DFT results

Crystal & Symmetry & Functional & Result \\
\hline
Zr3NbV4Ge4 & I4mm & PBEsol & formation enthalpy -0.68 eV atom⁻¹ \\
Ba4Ir3O10 & P21/c & r2SCAN & ε″ (interband, 0.5 eV) 5.2; ε″ (interband, 0.75 eV) 3.7; ε″ (interband, 1 eV) 12; ε″ (interband, 1.25 eV) 6.9; ε″ (interband, 1.5 eV) 6.2; ε″ (interband, 2 eV) 0.41 \\